Computed values

PBEsol+DMFT gives W3MoCu2Al10 (No. 123) an electronic specific heat coefficient C_el/T of 4.50 mJ/(mol K²).

PBEsol+DMFT gives LaFe2C2 (Fmmm) an electronic specific heat coefficient C_el/T of 8.435 mJ/(mol K²).

PBEsol+DMFT predicts that Mn2MoWPt2Ni2 (No. 69) has an electronic specific heat coefficient C_el/T of 51.112 mJ/(mol K²).

PBEsol+DMFT predicts that FeSi2 (No. 191) has an electronic specific heat coefficient C_el/T of 50.01 mJ/(mol K²).